In6S7 (space group P21/m) | AMSET without the carriers' screening of phonons (r2SCAN's bands fitted to HSE06's, with spin-orbit coupling) | electron mobility at 300 K (AMSET): 35 cm2/V·s | n-type PF_max at 300 K calculated with AMSET: 3.6 μW/(cm K²) | S (AMSET, n_e = 10¹⁹ cm⁻³, T = 300 K): -201 uV/K | peak n-type ZT at 300 K with an assumed lattice thermal conductivity: 0.09 | electron mobility μ_e at 300 K along the second-highest-mobility axis (AMSET): 35 cm2/V·s | polar optical phonon scattering rate of electrons in the pure crystal at 300 K: 123.8 per ps